| crystal | symmetry | theory | result |
|---|---|---|---|
| strontium selenite | #62 | r2SCAN+D3(BJ)-ATM | unit cell volume (Z = 4) 302.1 Å³ |
| ZrNb2GeO8 | #25 | PBEsol | unit cell volume 127.7 Å³; number of formula units Z 1; volume per atom 10.64 Å³ |
| YZnSbO | P4/nmm | PBEsol | unit cell volume 151.5 Å³; number of formula units Z 2; volume per atom 18.94 Å³ |
| AgFe4Mn3O12 | #12 | PBE+U | unit cell volume 426.0 Å³; number of formula units Z 2 |
| Al4In4ScY3N12 | #156 | PBEsol | unit cell volume 275.8 Å³; number of atoms in the cell 24; volume per atom 11.49 Å³ |
| KAlC2N4 | #142 | r2SCAN | unit cell volume (64 atoms) 929.3 Å³ |
| alpha-ThSi2-type lanthanum digermanide | #141 | PET-MAD-S 1.6 (machine-learned potential) | unit cell volume (Z = 4) 282.7 Å³ |
| MoTaTi | #129 | r2SCAN | unit cell volume 101.0 Å³; number of formula units Z 2; volume per atom 16.84 Å³ |